Simulation summary

Formula  Method  Remark  Electron barrier [eV]  Hole barrier [eV]
Si(100)–Cr3Si interface, with interfacial Al  r²SCAN with HSE06 band edges  this method failed its lab check  0.58  0.54
monolayer ZrNCl on Ti3C2Cl2  r²SCAN+rVV10 with HSE06 band edges  this method failed a lab check: a barrier's change between two contacts, against spectra  0.274  2.607
Pd3S(110)/Ag2GeO3(011) Schottky contact  r²SCAN+rVV10 with HSE06 band edges  this method failed a lab check: a barrier's change between two metals on one substrate  0.35  0.88
AlN(000-1)–Y3Ge5 interface  r²SCAN with HSE06 band edges  this method failed its lab check  2.52  3.09
Si(111)–Ta2Si interface, with interfacial Hf  r²SCAN with HSE06 band edges  this method failed its lab check  0.47  0.65
Cu(111)/Ag4SiO4(101) Schottky contact  r²SCAN+rVV10 with HSE06 band edges  this method failed a lab check: a barrier's change between two metals on one substrate  0.272  1.53
InGaAs2(001)–Ag interface  r²SCAN with HSE06 band edges  this method failed a lab check: a barrier's change between two contacts on one III–V crystal; this method failed a lab check: a barrier's change between two nitrides or other such compounds on Si or Ge  0.06  0.46
CoSi2(110)/K2Se(111) Schottky contact  r²SCAN+rVV10 with HSE06 band edges  this method failed a lab check: a barrier's change between two metals on one substrate  2.26  0.70